DFT results

At the r2SCAN+U level, the (103) facet of manganese orthotitanate (Mn2TiO4) [P4322] (remark: may be polar) shows a specific surface energy of 1.23 J/m^2. At the r2SCAN+rVV10 with HSE06 band edges level, the point defect N_S in AuAsS [Pca21] (at the chemical potential limit most favorable to the defect) shows an energy of defect formation with the Fermi level at the gap centre of 3.08 eV. According to PET-OMat-S (machine-learned potential), CaMg2AsSb [P3m1] has a polycrystalline shear modulus in the Voigt-Reuss-Hill approximation of 28.86 GPa, a modulus of elasticity (Hill average) of 70.89 GPa, a C11 of 84.34 GPa, a C12 of 30.29 GPa, a C13 of 22.76 GPa and a C33 of 72.90 GPa. According to r2SCAN+rVV10 with HSE06 band edges, Fm-3m Cu(110) on I23 Bi12SiO20(110) (remark: this method failed a lab check: a barrier's change between two metals on one substrate) has a p-type Schottky barrier of 2.22 eV. At the DFT (r2SCAN) level, V5CrGa2 [I4/mmm] shows an ω_p of 2.66 eV, a v_F,rms of 2.46 ×10⁵ m/s, a product of electrical resistivity ρ and carrier mean free path λ of 18.7 ×10⁻¹⁶ Ω m², a smallest intraband plasma frequency of 1.40 eV, a Drude plasma energy (maximum over directions) of 3.11 eV and a product of resistivity and electron mean free path along the most favourable axis of 13.7 ×10⁻¹⁶ Ω m². At the r2SCAN+U+rVV10 level, hexagonal perovskite cesium copper trichloride [P6122] shows a Bader partial charge averaged over Cs sites of 0.88 e, a Bader partial charge averaged over Cu sites of 1.01 e and a Bader partial charge averaged over Cl sites of -0.63 e. At the r2SCAN+rVV10 level, NaAgPbBr4 [Imma] shows a mean atomic volume of 31.2 Å3/atom. At the hybrid DFT (HSE06) level, RbPbGeO3F [P-6m2] (on the lattice of CsPbGeO3F) shows a computed electronic band gap of 4.22 eV. According to DFT (r2SCAN), AgZn3 [Pmm2] has a ρλ product along the least favorable axis of 9.68 ×10⁻¹⁶ Ω m². At the hybrid DFT (HSE06) level, NiAuAs4 [P21/c] shows a computed E_g (with SOC) of 0.00 eV. At the DFT (r2SCAN) level, KPt2Ge2 [C2/c] shows a computed electronic band gap of 0.00 eV. At the r2SCAN+U level, Y2Mn3Sb3O14 [C2/m] shows a computed electronic band gap of 1.42 eV. At the r2SCAN+U level, Mn2Fe3Ti(PO4)6 [P1] shows an opposite-spin valence band edge below the VBM of 0.55 eV and an onset of opposite-spin states above the bottom of the conduction band of 2.12 eV. At the r2SCAN+rVV10 level, Nb2Te [P4/nmm] shows a C11 of 205 GPa, a C12 of 85.3 GPa, a C13 of 27.5 GPa, a C33 of 73.5 GPa, a C44 of 16.3 GPa and a C66 of 73.1 GPa. At the rVV10 level, SnZrSe3Te [P3m1] shows a lowest q = 0 optical phonon frequency ν_opt (minus sign if imaginary) of 22.84 cm⁻¹. According to DFT (r2SCAN), Cd2Ge2AsP3 [C2] has a vibrational free energy at 50 K of 37 meV atom⁻¹, a vibrational free energy at 100 K of 33 meV atom⁻¹, a vibrational free energy at 200 K of 15 meV atom⁻¹, a vibrational free energy at 298 K of -13 meV atom⁻¹, a vibrational free energy at 600 K of -140 meV atom⁻¹ and a vibrational free energy at 1000 K of -368 meV atom⁻¹. According to HSE06+SOC, conduction-band electrons in Ba3La4O9 [R3] has a peak thermoelectric power factor per relaxation time at room temperature of 2.9 ×10¹⁰ W/(m K² s), a peak thermoelectric power factor per relaxation time at 600 K of 6.9 ×10¹⁰ W/(m K² s) and a peak thermoelectric power factor per relaxation time at 900 K of 9.1 ×10¹⁰ W/(m K² s). At the DFT (r2SCAN) level, CsLi3Te2 [C2/m] shows a magnetization M of 0.00 μB per atom. At the DFT (r2SCAN) level, Fe6AlGe [Cmmm] shows a Bader partial charge averaged over Fe sites of -0.15 e, a Bader partial charge averaged over Al sites of 1.37 e and a Bader partial charge averaged over Ge sites of -0.45 e. According to DFT (r2SCAN), Co4PtAl5 [P4/mmm] has an average QTAIM atomic volume of Co of 18.1 Å³, an average QTAIM atomic volume of Pt of 22.3 Å³ and an average QTAIM atomic volume of Al of 5.2 Å³. At the DFT (r2SCAN) level, SrAl2As2 [P2/m] shows a Bader partial charge averaged over Sr sites of 1.44 e and a Bader partial charge averaged over As sites of -2.09 e. According to DFT (r2SCAN), Rh2O3(III)-type indium oxide has a Froehlich coupling parameter of the electron polaron of 0.877, an e⁻ polaron binding energy of 58 meV, a polaronic electron mass of 0.22 mₑ and an average longitudinal optical (LO) phonon energy of 66 meV. At the r2SCAN+D3(BJ) level, a 2D sheet of ZrSnSSe3 [Pm] (1L) (remark: doubtful: differences from other cells or methods may come from unequal k-meshes, smearings or other settings) shows a cleavage energy E_cl of 0.31 J/m^2. According to DFT (r2SCAN), MnPaSe3 [Cmcm] has an average QTAIM atomic volume of Mn of 12.2 Å³, an average QTAIM atomic volume of Pa of 20.6 Å³ and an average QTAIM atomic volume of Se of 27.7 Å³. According to r2SCAN with HSE06 band edges, the point defect Y_Cu in Y3CuGeSe7 [P63] (remark: further charges may be stable) has a transition level ε(0/2+) measured from the VBM of 1.87 eV and a transition level ε(0/2+) measured down from the CBM of 0.19 eV. At the r2SCAN+SOC level, YSc5N6 [C2/m] (remark: The undoped crystal's own electrons and holes change the coefficient by 10 μV/K or more up to 10¹⁹ per cm³ at 600 K and up to 10²⁰ at 900 K, and the second set's often at heavier doping and lower temperature too. Those values, of which some even have their sign reversed, hang on the gap, and on giving electrons and holes the same relaxation time. r2SCAN usually makes a gap too narrow. HSE06 gives these bands a gap of 0.94 eV) shows an undoped σ/τ along the least conducting axis at room temperature of 0.0020 ×10¹⁸ per Ω m s, an undoped σ/τ along the least conducting axis at 600 K of 0.23 ×10¹⁸ per Ω m s and an undoped σ/τ along the least conducting axis at 900 K of 1.4 ×10¹⁸ per Ω m s. According to r2SCAN+rVV10, C7H16N2O9 [P21212] has a Bader partial charge averaged over C sites of 1.08 e, a Bader partial charge averaged over H sites of 0.38 e, a Bader partial charge averaged over O sites of -1.25 e and a Bader partial charge averaged over N sites of -1.17 e. According to DFT (r2SCAN), Ti3Mn4GaH [P4/mmm] has a maximum on-site magnetic moment of 3.15 Bohr magnetons, a saturation magnetic polarisation J_s of 0.00 T and a magnitude of the spin polarization at the Fermi level of 0.00 %. At the DFT (r2SCAN) level, Ba2IrAgC [P4/mmm] shows an electric field gradient V_zz at Ba of -25.5 ×10²¹ V/m², a η_Q(Ba) of 0.11, an abs(C_Q) for Ba of 146 MHz, a Ba NQR frequency ν_NQR (highest line) of 73.0 MHz, an electric field gradient V_zz at Ag of -2.21 ×10²¹ V/m² and a η_Q(Ag) of 0.00. According to DFT (r2SCAN), Nb2Co4Zn3 [C2/m] (remark: metallic, and in good metals electrons carry most of the heat) has a Pugh's ductility index (B/G) of 2.19, a speed of longitudinal sound waves of 5.54 km/s, a transverse acoustic velocity of 2.95 km/s, a Debye velocity of 3.30 km/s, a Debye temperature of 415 K and an amorphous limit of the lattice thermal conductivity of 1.1 W m⁻¹ K⁻¹. At the DFT-LDA level, GeSnSSe [Cm] shows a mean atomic volume of 22.4 Å3/atom. At the r2SCAN+U level, Tl3Fe2PaO6 [P-3m1] shows an electric field gradient V_zz at Fe of 6.77 ×10²¹ V/m², a η_Q(Fe) of 0.00, an electric field gradient V_zz at O of 1.52 ×10²¹ V/m², a η_Q(O) of 0.05, an abs(C_Q) for O of 0.942 MHz and an O NQR frequency ν_NQR (highest line) of 0.282 MHz.